At the r2SCAN+rVV10 level, the NiSi2(110)–Re(0001) interface (remark: this method failed its lab check) shows a work of separation of 4.11 J/m², a work of adhesion (at most twice the metal's surface energy) of 4.11 J/m² and a contact angle of 74 degrees. According to r2SCAN+rVV10, a film of Hf3Si2(110) on Cu(110), coincidence cell 2 has a work of separation of 4.10 J/m², a shortest distance across of 2.33 Å and a contact potential of -0.126 eV.